Simulation summary

r2SCAN predicts that LiCrSe₂ (No. 164) has a formation energy of -1.12 eV/atom.

r2SCAN predicts that U2RhC2 (I4/mmm) has a formation energy of -0.43 eV/atom.

r2SCAN gives BeB₂S₄ (No. 33) a formation energy of -0.64 eV/atom.

r2SCAN gives SrCa₂AsN (No. 62) a formation energy of -1.21 eV/atom.

PBE gives CsIn2I6 (F222) a formation energy of -0.76 eV/atom.

r2SCAN gives YPo (No. 225) a formation energy of -1.12 eV/atom.

LDA gives NaTlSe₂ (No. 166) a formation energy of -0.52 eV/atom.

r2SCAN gives NaLuMo₂O₈ (No. 3) a formation energy of -2.55 eV/atom.

revPBE predicts that Pb4TeSSe2 (I4/mmm) has a formation energy of -0.47 eV/atom.

r2SCAN gives VTcB₂ (No. 38) a formation energy of -0.68 eV/atom.

PBEsol gives RuAl₂ (No. 139) a formation energy of -0.66 eV/atom.

When K3Sb (hexagonal DO18, P63/mmc) is measured, the formation enthalpy is -188 kJ/mol (298 K). r2SCAN gives cubic potassium antimonide a formation energy of -0.54 eV/atom.